Simulation summary

1. GdPd<sub>2</sub>Au<sub>2</sub> (C2/m): r2SCAN meta-GGA calculated density 13.82 g/cc, atomization energy per atom 4.44 eV/atom, Fermi-level density of states 0.42 per eV per atom